Compound & Space group & Method & Result \\
\hline
MgCu$_4$Zn$_2$ & I4/mmm, no. 139 & r²SCAN & Cu quadrupolar coupling magnitude 13.0 MHz; highest zero-field quadrupole resonance frequency of the Cu nuclei 7.29 MHz; V$_{zz}$(Zn) -1.41 ×10²¹ V/m²; Zn quadrupolar asymmetry parameter η$_Q$ 0.00; Zn quadrupolar coupling magnitude 4.15 MHz; highest zero-field quadrupole resonance frequency of the Zn nuclei 1.24 MHz \\
La$_2$ZnRhO$_6$ & R$\bar{3}$, no. 148 & r²SCAN & O quadrupolar coupling magnitude 5.61 MHz; highest zero-field quadrupole resonance frequency of the O nuclei 1.67 MHz \\
Mg$_2$PdSi$_2$ & P4/mbm, no. 127 & r²SCAN & Pd quadrupolar coupling magnitude 73.0 MHz; highest zero-field quadrupole resonance frequency of the Pd nuclei 21.9 MHz; V$_{zz}$(Si) 0.80 ×10²¹ V/m²; Si quadrupolar asymmetry parameter η$_Q$ 0.58 \\
Ni2ScSbO6 & R3 & r2SCAN+U & Sb quadrupolar coupling magnitude 17.3 MHz; highest zero-field quadrupole resonance frequency of the Sb nuclei 5.19 MHz \\
RbCuAuBr6 & P1 & r2SCAN+U+rVV10 & Cu quadrupolar coupling magnitude 45.8 MHz; highest zero-field quadrupole resonance frequency of the Cu nuclei 23.1 MHz \\
CeZnGeO & P4/nmm, no. 129 & r²SCAN & Ge quadrupolar coupling magnitude 10.8 MHz; highest zero-field quadrupole resonance frequency of the Ge nuclei 1.81 MHz; V$_{zz}$(O) 0.37 ×10²¹ V/m²; O quadrupolar asymmetry parameter η$_Q$ 0.00; O quadrupolar coupling magnitude 0.231 MHz; highest zero-field quadrupole resonance frequency of the O nuclei 0.069 MHz \\
LaAlSi & P$\bar{6}$m2, no. 187 & r²SCAN & Al quadrupolar coupling magnitude 1.20 MHz; highest zero-field quadrupole resonance frequency of the Al nuclei 0.360 MHz; V$_{zz}$(Si) -0.88 ×10²¹ V/m²; Si quadrupolar asymmetry parameter η$_Q$ 0.00 \\
Sc$_6$SbAs$_3$S$_2$ & C2/m, no. 12 & r²SCAN & S quadrupolar coupling magnitude 1.05 MHz; highest zero-field quadrupole resonance frequency of the S nuclei 0.588 MHz \\
Ag3 Cl2 F6 Ru1 & C2/m, monoclinic & r²SCAN & Cl quadrupolar coupling magnitude 17.0 MHz; highest zero-field quadrupole resonance frequency of the Cl nuclei 9.54 MHz \\
Li$_2$BeGeS$_4$ & I$\bar{4}$, no. 82 & r²SCAN & Ge quadrupolar coupling magnitude 0.478 MHz; highest zero-field quadrupole resonance frequency of the Ge nuclei 0.080 MHz; V$_{zz}$(S) 15.0 ×10²¹ V/m²; S quadrupolar asymmetry parameter η$_Q$ 0.38; S quadrupolar coupling magnitude 25.2 MHz; highest zero-field quadrupole resonance frequency of the S nuclei 12.9 MHz \\
Ba$_2$LaMoO$_6$ & C2/m, no. 12 & r2SCAN+U & La quadrupolar coupling magnitude 34.5 MHz; highest zero-field quadrupole resonance frequency of the La nuclei 6.90 MHz; V$_{zz}$(Mo) 5.74 ×10²¹ V/m²; Mo quadrupolar asymmetry parameter η$_Q$ 0.15; Mo quadrupolar coupling magnitude 3.05 MHz; highest zero-field quadrupole resonance frequency of the Mo nuclei 0.912 MHz \\
Co$_3$Ge & P6$_3$/mmc, no. 194 & r²SCAN & Ge quadrupolar coupling magnitude 5.97 MHz; highest zero-field quadrupole resonance frequency of the Ge nuclei 0.995 MHz \\
Ti$_3$Ir$_2$Ga$_3$ & P$\bar{6}$2m, no. 189 & r²SCAN & Ga quadrupolar coupling magnitude 26.9 MHz; highest zero-field quadrupole resonance frequency of the Ga nuclei 13.5 MHz \\
MnPtAuZn & P4mm, no. 99 & r²SCAN & Zn quadrupolar coupling magnitude 3.65 MHz; highest zero-field quadrupole resonance frequency of the Zn nuclei 1.10 MHz \\
ScZr$_5$In$_2$ & Pbam, no. 55 & r²SCAN & In quadrupolar coupling magnitude 10.2 MHz; highest zero-field quadrupole resonance frequency of the In nuclei 1.56 MHz \\
TiAlSb & I4/mmm, no. 139 & r²SCAN & Al quadrupolar coupling magnitude 3.91 MHz; highest zero-field quadrupole resonance frequency of the Al nuclei 1.17 MHz; V$_{zz}$(Sb) -12.2 ×10²¹ V/m²; Sb quadrupolar asymmetry parameter η$_Q$ 0.00; Sb quadrupolar coupling magnitude 160 MHz; highest zero-field quadrupole resonance frequency of the Sb nuclei 48.1 MHz \\
C11H14ClNO & P-1 & r2SCAN+rVV10 & N quadrupolar coupling magnitude 3.62 MHz; highest zero-field quadrupole resonance frequency of the N nuclei 2.95 MHz; V$_{zz}$(Cl) 34.7 ×10²¹ V/m²; Cl quadrupolar asymmetry parameter η$_Q$ 0.13; Cl quadrupolar coupling magnitude 68.5 MHz; highest zero-field quadrupole resonance frequency of the Cl nuclei 34.3 MHz \\
Sc$_2$HfZn$_6$ & P6/mmm, no. 191 & r²SCAN & Hf quadrupolar coupling magnitude 1992 MHz; highest zero-field quadrupole resonance frequency of the Hf nuclei 427 MHz; V$_{zz}$(Zn) 6.61 ×10²¹ V/m²; Zn quadrupolar asymmetry parameter η$_Q$ 0.32; Zn quadrupolar coupling magnitude 19.5 MHz; highest zero-field quadrupole resonance frequency of the Zn nuclei 5.74 MHz \\
Hf$_3$Cu$_2$Zn$_3$ & P$\bar{6}$2m, no. 189 & r²SCAN & Cu quadrupolar coupling magnitude 0.552 MHz; highest zero-field quadrupole resonance frequency of the Cu nuclei 0.276 MHz; V$_{zz}$(Zn) -3.91 ×10²¹ V/m²; Zn quadrupolar asymmetry parameter η$_Q$ 0.65; Zn quadrupolar coupling magnitude 11.5 MHz; highest zero-field quadrupole resonance frequency of the Zn nuclei 3.23 MHz \\
CsPuAu$_2$Sb$_2$ & P$\bar{3}$m1, no. 164 & r2SCAN+rVV10 & Sb quadrupolar coupling magnitude 338 MHz; highest zero-field quadrupole resonance frequency of the Sb nuclei 101 MHz \\
Pt$_5$AlSb & P4/mmm, no. 123 & r²SCAN & Sb quadrupolar coupling magnitude 38.1 MHz; highest zero-field quadrupole resonance frequency of the Sb nuclei 11.4 MHz \\
Sc5BS4 & I4/m & r²SCAN & S quadrupolar coupling magnitude 2.15 MHz; highest zero-field quadrupole resonance frequency of the S nuclei 1.11 MHz \\
NiAuBi$_2$ & P$\bar{3}$m1, no. 164 & r²SCAN & Bi quadrupolar coupling magnitude 49.8 MHz; highest zero-field quadrupole resonance frequency of the Bi nuclei 8.30 MHz \\
ScMnZn$_{11}$ & C2/m, no. 12 & r²SCAN & Mn quadrupolar coupling magnitude 12.1 MHz; highest zero-field quadrupole resonance frequency of the Mn nuclei 3.43 MHz \\
Rb2KNaPb4 & Cmcm & r²SCAN & K quadrupolar coupling magnitude 1.41 MHz; highest zero-field quadrupole resonance frequency of the K nuclei 0.769 MHz; V$_{zz}$(Na) -1.49 ×10²¹ V/m²; Na quadrupolar asymmetry parameter η$_Q$ 0.03; Na quadrupolar coupling magnitude 3.74 MHz; highest zero-field quadrupole resonance frequency of the Na nuclei 1.87 MHz \\
1:2 ordered perovskite Ba$_3$ZnTa$_2$O$_9$ & - & r²SCAN & Ta quadrupolar coupling magnitude 230 MHz; highest zero-field quadrupole resonance frequency of the Ta nuclei 49.2 MHz \\
KHgCo2Cl8 & P-1 & r2SCAN+U+rVV10 & Co quadrupolar coupling magnitude 51.1 MHz; highest zero-field quadrupole resonance frequency of the Co nuclei 10.9 MHz \\
Tb$_2$Ni$_2$Zn & Immm, no. 71 & r²SCAN & Zn quadrupolar coupling magnitude 22.3 MHz; highest zero-field quadrupole resonance frequency of the Zn nuclei 6.28 MHz \\
K$_4$CuZn$_3$F$_{12}$ & I4/mmm, no. 139 & r2SCAN+U & Cu quadrupolar coupling magnitude 161 MHz; highest zero-field quadrupole resonance frequency of the Cu nuclei 80.7 MHz \\
BaCa$_2$MgZn$_4$ & R$\bar{3}$m, no. 166 & r²SCAN & Ca quadrupolar coupling magnitude 2.48 MHz; highest zero-field quadrupole resonance frequency of the Ca nuclei 0.532 MHz; V$_{zz}$(Mg) -0.29 ×10²¹ V/m²; Mg quadrupolar asymmetry parameter η$_Q$ 0.00; Mg quadrupolar coupling magnitude 1.40 MHz; highest zero-field quadrupole resonance frequency of the Mg nuclei 0.420 MHz \\
Ba$_2$PdZn$_3$Ga$_4$ & P$\bar{4}$m2, no. 115 & r²SCAN & Pd quadrupolar coupling magnitude 162 MHz; highest zero-field quadrupole resonance frequency of the Pd nuclei 48.7 MHz \\
Hg$_2$GaBr & P2$_1$/m, no. 11 & r2SCAN+rVV10 & Br quadrupolar coupling magnitude 15.2 MHz; highest zero-field quadrupole resonance frequency of the Br nuclei 7.89 MHz \\